Computed values

[r²SCAN] Ca4Pt3Cu (Pmm2): Fermi-level DOS including spin-orbit effects = 0.28 per eV per atom, E_coh with spin-orbit coupling = 4.21 eV per atom
[r²SCAN] Ge3 Ni12 Ta1 (P4/mmm): Fermi-level DOS including spin-orbit effects = 0.22 per eV per atom
[r²SCAN] In1 Sb2 Zr5 (I4/mcm): Fermi-level DOS including spin-orbit effects = 0.56 per eV per atom
[r²SCAN] Cu2 Ir3 La1 (P6/mmm): Fermi-level DOS including spin-orbit effects = 0.55 per eV per atom, E_coh with spin-orbit coupling = 5.52 eV per atom
[r²SCAN] Ga6 Ir7 Sc4 (Im-3m): Fermi-level DOS including spin-orbit effects = 0.43 per eV per atom
[r²SCAN] Al1 Os3 Si2 (P4/mmm): Fermi-level DOS including spin-orbit effects = 0.39 per eV per atom, E_coh with spin-orbit coupling = 6.45 eV per atom
[r2SCAN+rVV10] Au1 Ca1 N1 Sr2 (P4/mmm): Fermi-level DOS including spin-orbit effects = 0.44 per eV per atom
[r²SCAN] Ti4SnGeN2 (P-6m2): Fermi-level DOS including spin-orbit effects = 0.62 per eV per atom